Calculated properties

## MnAg2 in C2/m
PBEsol results
volume of the unit cell: 189.8 Å³
number of formula units Z: 4
volume per atom: 15.82 Å³

## CsAgAsCl6 in C2
r2SCAN+SOC results
volume of the unit cell (Z = 2): 609.2 Å³

## HgInPSe in R3m
LDA results
volume of the unit cell (hexagonal axes): 313.3 Å³
number of atoms in the cell: 12

## RbCd4P2Sb in R-3m
r2SCAN+rVV10 results
volume of the unit cell (hexagonal axes, Z = 3): 647.0 Å³

## CoPdSb2 in P-3m1
r²SCAN results
volume of the unit cell: 73.76 Å³
number of atoms in the cell: 4

## KCoMoS3 in P21/m
r²SCAN results
volume of the unit cell: 248.5 Å³
number of atoms in the cell: 12

## Sn5Si in P-1
r²SCAN results
volume of the unit cell (Z = 12): 2358 Å³

## Cu2HgSnTe3Se in Cm
r²SCAN results
volume of the unit cell: 461.1 Å³
number of atoms in the cell: 16
volume per atom: 28.82 Å³